First-principles data

At the r2SCAN+D3(BJ) level, NNbTi (No. 129) shows a unit cell volume (6 atoms) of 75.50 Å³.
According to r2SCAN+rVV10, Se$_{3}$Zr (No. 11) has a unit cell volume of 193.0 Å³ and a number of formula units Z of 2.
According to PBEsol, MgTiF6 (Fm-3m) has a cell volume V (Z = 4) of 457.4 Å³.
At the r2SCAN level, TaTi2Mo3 (P4/mmm) shows a cell volume (6 atoms) of 96.32 Å³ and a volume per atom of 16.05 Å³.
According to HSE06, Ga$_{3}$Ti$_{5}$ (No. 65) has a unit cell volume (Z = 2) of 253.7 Å³ and a volume per atom of 15.86 Å³.
At the r2SCAN level, Na$_{4}$SSe (No. 123) shows a cell volume V of 146.9 Å³ and a number of formula units Z of 1.
At the r2SCAN level, Au$_{3}$BaPt$_{2}$ (No. 191) shows a cell volume V (Z = 1) of 126.1 Å³.
According to rev-vdW-DF2, MoNbSe$_{4}$ (No. 12) has a cell volume V (Z = 4) of 506.1 Å³.
According to PBE, WSiC2 (P3m1) has a unit cell volume of 47.12 Å³, a number of atoms in the cell of 4 and a volume per atom of 11.78 Å³.
According to WC, AuBiSr (No. 194) has a unit cell volume (Z = 2) of 174.9 Å³.
At the HSE06+D3 level, YOCl (R-3m) shows a unit cell volume (hexagonal axes, 18 atoms) of 335.3 Å³.
According to HSE06, Ga5In3N6As2 (P3m1) has a cell volume V of 247.3 Å³ and a number of atoms in the cell of 16.